{"formula": "Ag2BiScS4", "sg": "P2/m", "xc": "r2SCAN with spin–orbit coupling", "remark": "The undoped crystal's own electrons and holes change the coefficient by 10 μV/K or more up to 10¹⁸ per cm³ at 900 K, and the second set's often at heavier doping and lower temperature too. Those values hang on the gap, and on giving electrons and holes the same relaxation time. r2SCAN usually makes a gap too narrow. HSE06 gives these bands a gap of 1.15 eV", "intrinsic conductivity normalised by the relaxation time τ at 600 K [×10¹⁸ per Ω m s]": 0.0016, "intrinsic conductivity normalised by the relaxation time τ at 900 K [×10¹⁸ per Ω m s]": 0.060}
{"formula": "Li3DySe3", "sg": "R-3, No. 148", "xc": "r2SCAN shifted to the HSE06 gap", "long-wavelength refractive index": 2.24, "clamped-ion dielectric permittivity ε(∞)": 5.01, "refractive index at 589 nm": 2.36, "optical anisotropy Δn in the long-wavelength limit": 0.018, "birefringence at 589 nm": 0.025, "Abbe number (ν_d)": 14}
{"formula": "Eu2GaO3F", "sg": "P4/nmm, No. 129", "xc": "DFT-r2SCAN", "shortest Ga–O distance [Å]": 1.89, "shortest Eu–O distance [Å]": 2.42, "shortest Eu–F distance [Å]": 2.50}
{"formula": "TlMn3Br8", "sg": "R-3m, No. 166", "xc": "r2SCAN+U+rVV10", "net magnetic moment μ [μB per atom]": 1.22}